{"compound": "dysprosium(III) tungstate (Dy2W3O12)", "space_group": "#15", "method": "r2SCAN", "vibrational entropy (50 K) [J/(mol K)]": 36, "vibrational entropy (100 K) [J/(mol K)]": 109, "vibrational entropy (200 K) [J/(mol K)]": 248, "vibrational entropy (298 K) [J/(mol K)]": 360, "vibrational entropy (600 K) [J/(mol K)]": 609, "vibrational entropy (1000 K) [J/(mol K)]": 811, "experiment": "standard entropy 389 J/(mol K) (298 K)"}
{"compound": "orthorhombic perovskite OsSrO3", "method": "r2SCAN", "energy above hull [meV/atom]": 70, "cohesive energy [eV/atom]": 5.62, "states at Fermi level [per eV per atom]": 0.22, "unenhanced Sommerfeld coefficient [mJ/(mol K²)]": 2.60, "density [g/cm³]": 8.78, "formation energy with spin-orbit coupling [eV/atom]": -1.948}
{"compound": "AlOs", "system": "(110) film, t ≈ 11 Å, outermost Os atoms replaced with Ru", "method": "PBEsol+DMFT", "electronic heat capacity coefficient γ [mJ/(mol K²)]": 4.538}
{"compound": "omega-phase titanium (Ti)", "method": "PBEsol+DMFT", "electronic heat capacity coefficient γ [mJ/(mol K²)]": 2.175, "experiment": "Ti (hcp, P63/mmc): Sommerfeld coefficient 3.35 mJ/(mol K²) (specific heat)"}
{"compound": "Ga2Ni5Sb", "space_group": "#139", "method": "r2SCAN", "energy above hull [meV/atom]": 93, "cohesive energy [eV/atom]": 4.16, "states at Fermi level [per eV per atom]": 0.46, "unenhanced Sommerfeld coefficient [mJ/(mol K²)]": 8.72, "density [g/cm³]": 9.37, "formation energy with spin-orbit coupling [eV/atom]": -0.225}
{"compound": "AlIn4P5", "space_group": "#119", "method": "PBEsol", "lowest optical phonon at the zone centre (negative if imaginary) [cm⁻¹]": 56.01, "mean linear thermal expansion coefficient at 300 K [10⁻⁶/K]": 3.443, "mean Grüneisen parameter at 300 K": 0.478, "heat capacity at constant pressure at 300 K [J/(mol K)]": 223.0, "entropy at 298.15 K [J/(mol K)]": 308.2}
{"compound": "TaVB4", "space_group": "P6/mmm", "method": "PET-OMAD-S (machine-learned potential)", "lowest optical phonon at the zone centre (negative if imaginary) [cm⁻¹]": 179.6, "mean linear thermal expansion coefficient at 300 K [10⁻⁶/K]": 6.130, "thermal expansion coefficient across the c axis at 300 K [10⁻⁶/K]": 14.88, "thermal expansion coefficient along the c axis at 300 K [10⁻⁶/K]": -11.36, "mean Grüneisen parameter at 300 K": 1.462, "heat capacity at constant pressure at 300 K [J/(mol K)]": 96.84}
{"compound": "A15 PtTa3", "method": "PET-OMAD-S (machine-learned potential)", "lowest optical phonon at the zone centre (negative if imaginary) [cm⁻¹]": 95.44, "mean linear thermal expansion coefficient at 300 K [10⁻⁶/K]": 6.590, "mean Grüneisen parameter at 300 K": 1.870, "heat capacity at constant pressure at 300 K [J/(mol K)]": 97.76, "entropy at 298.15 K [J/(mol K)]": 158.48}
{"compound": "Fe2RuIrSr2Si4", "space_group": "#21", "method": "PBEsol+DMFT", "electronic heat capacity coefficient γ [mJ/(mol K²)]": 38.16}
{"compound": "amorphous Si0.95Al0.05O0.07N1.27", "method": "r2SCAN+rVV10", "remark": "a learned potential made the glass", "vibrational entropy at 300 K [k_B per atom]": 1.192, "zero-point energy [meV/atom]": 111}
{"compound": "Cu9Al4 with Ag on 14 of 36 Cu sites", "method": "r2SCAN", "remark": "it fails the test of stability", "volume change on forming from the elements [%]": -2.73, "heat of formation [eV/atom]": -0.131, "energy above competing phases [eV/atom]": 0.041}
{"compound": "Ga4Au2Sr3", "space_group": "#12", "method": "r2SCAN", "energy above hull [meV/atom]": 23, "cohesive energy [eV/atom]": 3.28, "states at Fermi level [per eV per atom]": 0.46, "unenhanced Sommerfeld coefficient [mJ/(mol K²)]": 9.81, "density [g/cm³]": 6.80, "formation energy with spin-orbit coupling [eV/atom]": -0.671}